Simulation summary

* EuSn3 (space group Pm-3m): r2SCAN meta-GGA elastic constant (C11) 85.1 GPa, elastic constant (C12) 34.0 GPa, elastic constant (C44) 34.5 GPa
* stannite-type Cu2HgSnS4, H interstitial: the study of a defect (r²SCAN, against HSE06's band edges) defect's formation energy in mid-gap, under the growth that favours it 1.15 eV
* monoclinic double perovskite Sr2InNbO6, 300 K: r2SCAN meta-GGA cubic forces at classical thermal displacements percent of harmonic 15, four phonon percent of heat carrying phonons scattering 10, tunnelling percent of conductivity 14
* K2CaTa2O7 (space group I4/mmm): r2SCAN meta-GGA field gradient Vzz (K) 0.37 ×10²¹ V/m², field gradient's asymmetry (K) 0.00, quadrupole coupling size (K) 0.543 MHz, highest NQR line (K) 0.272 MHz, field gradient Vzz (Ca) 0.35 ×10²¹ V/m², field gradient's asymmetry (Ca) 0.00
* In2AlN3 (space group I-4m2), +0.75% biaxial strain in the (001) plane: evGW0@PBEsol calculated smallest direct gap 1.209 eV
* Y2Sc3S4 (space group P-3m1): r2SCAN meta-GGA colour CIELAB (L*) 76, colour CIELAB (a*) 4, colour CIELAB (b*) 19, colour CIELAB (C*) 20
* Be4Si3CN8 (space group C2): r²SCAN+D3(BJ) volume 8.0 Å³ per atom
* Li2CrBr4 (space group C2/m): r2SCAN meta-GGA magnetic moment 0.00 μB per atom